Co1 Fe1 Si1 Ta1 (F4̄3m, cubic) by r2SCAN meta-GGA => volume per atom 12.4 A^3/atom
Mn5Si3-type Y₅Si₃ by r2SCAN meta-GGA => B0 75 GPa
Ga2 Li3 (R3̄m, rhombohedral) by r2SCAN meta-GGA => average volume of lithium atoms by Bader partitioning 3.7 Å³, average volume of gallium atoms by Bader partitioning 31.6 Å³
Au1 P1 S2 (Pm, monoclinic) by HSE06+D3 => unit-cell edge length a 5.496 Å, b-axis lattice constant 3.215 Å, lattice parameter c 5.541 Å, ρ 5.276 g/cc, mean distance to the closest neighbouring atom 2.102 Å, interaxial angle β in the conventional cell 110.1 °
MgCdSi2As4 (I-4), As vacancy by r2SCAN with HSE06 band edges => trap level Et − Ev (0/-) 0.80 eV, trap depth Ec − Et (0/-) 1.08 eV, trap level Et − Ev (-/2-) 1.86 eV, trap depth Ec − Et (-/2-) 0.02 eV
two-layer GaGeS by r2SCAN+rVV10 (remark: this method failed a lab check: work of separation) => work of separation 0.256 J/m^2
As2 Ca1 Mg1 Sr1 (Cmc2₁, orthorhombic) by r2SCAN meta-GGA => relative permittivity εr (electronic contribution, averaged over directions) 7.687, directionally averaged long-wavelength refractive index 2.772
Cu1 Se3 Th1 Tl1 (Cmcm, orthorhombic) by r2SCAN+rVV10 => hull distance 0.0 meV/atom, crystal binding energy relative to isolated atoms 4.71 eV per atom, ρ 7.57 g/cc, heat of formation with spin-orbit effects included -1.192 eV per atom
Ti3MoGa4 (Pmn21) by r2SCAN meta-GGA => formation energy from the elements -0.41 eV per atom
full-Heusler MnCo₂Si by SCAN => near-Fermi-level density of states (DOS, window half-width ≈ 0.2 eV) 0.279 states/eV per atom, avg. Fermi velocity vF 5.604 10⁵ m/s, spin polarisation near the Fermi level 99.67 %, largest atomic spin magnetic moment 3.111 μB [experiment: ordered moment 3.6 μB (L21, for Mn)]
Mn0.25Co0.75Sn2 (I4/mcm), random alloy by r2SCAN meta-GGA => average sphere-integrated spin moment magnitude per Co atom 0.92 μB, average sphere-integrated spin moment magnitude per Mn atom 3.38 μB
Ag1 S2 Sc4 (Cmcm, orthorhombic) by r2SCAN meta-GGA => second-order elastic constant C11 148 GPa, second-order elastic constant C12 77.5 GPa, second-order elastic constant C13 46.1 GPa, second-order elastic constant C22 134 GPa, second-order elastic constant C23 59.6 GPa, second-order elastic constant C33 163 GPa
Ca3 Pd1 Pt8 (R3̄m, rhombohedral) by r2SCAN meta-GGA => plasma energy 3.50 eV, rms band velocity at the Fermi level 3.76 ×10⁵ m/s, ρλ 17.4 ×10⁻¹⁶ Ω m², minimum plasma energy ħω_p 2.35 eV, largest principal value of ωp 3.96 eV, product of resistivity and electron mean free path along the most favourable axis 14.2 ×10⁻¹⁶ Ω m²
β-(Al₀.₁₂₅Ga₀.₈₇₅)₂O₃/β-Al₀.₅In₀.₂₅Ga₁.₂₅O₃ heterojunction on a (2̄01) β-Al₀.₅In₀.₂₅Ga₁.₂₅O₃ substrate by a dielectric-dependent hybrid+SOC => CBM of β-Al0.5In0.25Ga1.25O3 relative to β-(Al0.125Ga0.875)2O3 0.123 eV, calculated energy gap of β-(Al0.125Ga0.875)2O3 5.140 eV, calculated energy gap of β-Al₀.₅In₀.₂₅Ga₁.₂₅O₃ 5.127 eV
B1 C3 Lu3 (Cmcm, orthorhombic) by r2SCAN meta-GGA => partial DOS of Lu 5d states at EF per eV and Lu atom 0.15, partial DOS of Lu 4f states at EF per eV and Lu atom 0.004, partial DOS of B 2p states at EF per eV and B atom 0.013, partial DOS of C 2p states at EF per eV and C atom 0.088
Ga2 In2 Sr1 (I4/mmm, tetragonal) by r2SCAN meta-GGA => resistivity–mean free path product along the worst axis 45.8 ×10⁻¹⁶ Ω m²
F6 Fr2 Na1 Ru1 (Fm3̄m, cubic) by r2SCAN meta-GGA => effective DOS Nv (T = 300 K) 2.6e+21 per cm³, energy separation to the next valence band of the same spin 0.00 eV, absolute energy difference between the majority- and minority-spin VBMs 0.37 eV
RbKAg2(NO3)2F2 (Imm2) by r2SCAN meta-GGA => formation energy from the elements -1.06 eV per atom
Ba2 H7 Tc1 (Cm, monoclinic), applied [001]–[010] shear of +2.25% by HSE06 hybrid DFT => min. optical phonon freq. at Γ (imag. as negative) 47.02 cm-1
Cl1 I1 Rb2 (R3̄m, rhombohedral) by r2SCAN shifted to the HSE06 gap+SOC => no(589 nm) 1.67, refractive index for 589 nm light polarised parallel to the c-axis 1.68
LaPdCrO6 (P-31c) by r2SCAN meta-GGA => n(Cr 3d) per atom summed over filled states 3.9, centroid of the occupied Cr 3d PDOS (E_VBM = 0) -3.78 eV, n(O 2p) per atom summed over filled states 4.8, centroid of the occupied O 2p PDOS (E_VBM = 0) -3.24 eV
N2 Si1 Sr1 (P2₁/c, monoclinic), p-type transport by HSE06+SOC => max. power factor/τ (T = 300 K) 11 ×10¹⁰ W/(m K² s), max. power factor/τ (T = 600 K) 29 ×10¹⁰ W/(m K² s), max. power factor/τ (T = 900 K) 43 ×10¹⁰ W/(m K² s)
Y2Ir5SnSi2 (P4/mbm) by r2SCAN meta-GGA => partial DOS of Y 4d states at EF per eV and Y atom 0.26, partial DOS of Ir 5d states at EF per eV and Ir atom 0.21, partial DOS of Sn 5s states at EF per eV and Sn atom 0.062, partial DOS of Sn 5p states at EF per eV and Sn atom 0.14, partial DOS of Si 3p states at EF per eV and Si atom 0.12
Eu1 O4 Sb1 (P2₁/c, monoclinic) by r2SCAN meta-GGA => hull distance 0.0 meV/atom, crystal binding energy relative to isolated atoms 5.01 eV per atom, ρ 7.25 g/cc, heat of formation with spin-orbit effects included -2.333 eV per atom
Mg4 S7 Se1 Zn4 (P3m1, trigonal) by HSE06 hybrid DFT => volume per atom 21.7 A^3/atom
a-Al₂O₃–SiO₂ (41.8 mol% Al₂O₃, 58.2 mol% SiO₂) by HSE06 hybrid DFT (remark: a learned potential made the glass) => calculated band gap including tail states 5.581 eV
La1 O8 P2 Y1 (P3̄m1, trigonal) by r2SCAN meta-GGA => closest P–O contact distance 1.52 Å, closest Y–O contact distance 2.23 Å, closest La–O contact distance 2.58 Å
a-Ta₂O₅–TiO₂–SiO₂–TeO₂ (18.3 mol% Ta₂O₅, 36.7 mol% TiO₂, 20.1 mol% SiO₂, 24.9 mol% TeO₂) by r2SCAN+rVV10 (remark: a learned potential made the glass; this method failed its lab check; its conductivities tend to be low) => Allen-Feldman thermal conductivity at 100 K 0.338 W m-1 K-1, Allen-Feldman thermal conductivity at 150 K 0.461 W m-1 K-1, Allen-Feldman thermal conductivity at 200 K 0.549 W m-1 K-1, Allen-Feldman thermal conductivity at 250 K 0.615 W m-1 K-1, Allen-Feldman thermal conductivity at 400 K 0.729 W m-1 K-1, Allen-Feldman thermal conductivity at 500 K 0.768 W m-1 K-1
In1 Pd2 Sr2 (Fdd2, orthorhombic) by r2SCAN meta-GGA => perceptual lightness L* 80, CIELAB red-green coordinate a* 1, b* (CIELAB color) 9, chroma C* 9
O7 Ti1 V2 (Pa3̄, cubic) by r2SCAN+U+rVV10 (remark: without LO-TO splitting) => ω_max(Γ) 1056 cm-1
Au1 Ga2 Ni3 (P4/mmm, tetragonal) by r2SCAN meta-GGA => real part of the dielectric function at 633 nm -6.9, Im(ε) at 633 nm 13
F7 Ge1 La1 (P2₁/c, monoclinic) by r2SCAN shifted to the HSE06 gap => long-wavelength index of refraction 1.46, high-frequency dielectric constant 2.13, refractive index at a wavelength of 589 nm 1.47, long-wavelength refractive-index anisotropy 0.015, optical anisotropy Δn (589 nm) 0.016, Abbe coefficient 95